Simulation summary

Compound & Space group & Theory & Result \\
\hline
NaLa(CO$_3$)$_2$ & Pmc2$_1$, no. 26 & r2SCAN & single-crystal elastic constant C44 37.2 GPa; single-crystal elastic constant C55 29.9 GPa; single-crystal elastic constant C66 23.1 GPa \\
SnMgSr$_{2}$O$_{5}$ & Cmc2$_{1}$ & r2SCAN & single-crystal elastic constant C11 216 GPa; single-crystal elastic constant C12 42.1 GPa; single-crystal elastic constant C13 27.2 GPa; single-crystal elastic constant C22 176 GPa; single-crystal elastic constant C23 61.5 GPa; single-crystal elastic constant C33 67.1 GPa \\
Mn$_{2}$LaSr$_{2}$O$_{7}$ & I4mm & r2SCAN+U & single-crystal elastic constant C11 259 GPa; single-crystal elastic constant C12 85.7 GPa; single-crystal elastic constant C13 110 GPa; single-crystal elastic constant C33 264 GPa; single-crystal elastic constant C44 86.8 GPa; single-crystal elastic constant C66 91.7 GPa \\
C$_{2}$H$_{8}$N$_{8}$O$_{6}$Sr & C2/c & r2SCAN+rVV10 & single-crystal elastic constant C46 -2.2 GPa \\
GaNi$_{2}$Ta$_{2}$ & Cmmm & r2SCAN & single-crystal elastic constant C11 316 GPa; single-crystal elastic constant C12 148 GPa; single-crystal elastic constant C13 169 GPa; single-crystal elastic constant C22 362 GPa; single-crystal elastic constant C23 129 GPa; single-crystal elastic constant C33 279 GPa \\
AuLa$_{4}$AsSe$_{2}$ & P2/m & r2SCAN+rVV10 & single-crystal elastic constant C44 40.2 GPa; single-crystal elastic constant C55 35.0 GPa; single-crystal elastic constant C66 30.4 GPa; single-crystal elastic constant C15 -11.9 GPa; single-crystal elastic constant C25 12.0 GPa; single-crystal elastic constant C35 1.4 GPa \\
AlRhLu & Pnma & r2SCAN & single-crystal elastic constant C11 168 GPa; single-crystal elastic constant C12 110 GPa; single-crystal elastic constant C13 79.6 GPa; single-crystal elastic constant C22 156 GPa; single-crystal elastic constant C23 115 GPa; single-crystal elastic constant C33 184 GPa \\
Sr2HfSnO6 & P21/c & r2SCAN & single-crystal elastic constant C44 96.9 GPa; single-crystal elastic constant C55 91.6 GPa; single-crystal elastic constant C66 91.6 GPa; single-crystal elastic constant C15 -0.2 GPa; single-crystal elastic constant C25 0.3 GPa; single-crystal elastic constant C35 0.1 GPa \\